CoCuAl in P2₁/m, No. 11
functional: r²SCAN
unit cell volume: 73.38 Å³
number of formula units Z: 2

HgZnCdSe₃ in Cc, No. 9
functional: BEEF-vdW
unit cell volume (Z = 4): 686.2 Å³
volume per atom: 28.59 Å³

KCa₂TaO₅ in Immm, No. 71
functional: r²SCAN
unit cell volume (Z = 2): 258.4 Å³
volume per atom: 14.35 Å³

ScZr₂In in I4/mmm, No. 139
functional: r²SCAN
unit cell volume (8 atoms): 180.2 Å³
volume per atom: 22.52 Å³

Na₂LiAlF₆ in Fm3̄m, No. 225
functional: r²SCAN
unit cell volume (Z = 4): 426.6 Å³
volume per atom: 10.67 Å³

HfTa₃Se₇O in Pmm2, No. 25
functional: MACE-MPA-0 (machine-learned potential)
unit cell volume (12 atoms): 281.7 Å³

Zr₆Rh₅Cu in Immm, No. 71
functional: r²SCAN
unit cell volume: 422.9 Å³
number of atoms in the cell: 24

InGa5N6 in P3m1
functional: GGA-PBEsol
unit cell volume: 144.3 Å³
number of formula units Z: 1